KPbAs [P63mc] by r²SCAN+rVV10 -> compression modulus 26 GPa